DFT results

Compound  Space group  Method  Cell volume V (Z = 1) [Å³]  Volume per atom [Å³]
Cu4TiTe4  P-43m  DFT-r2SCAN  214.2  23.80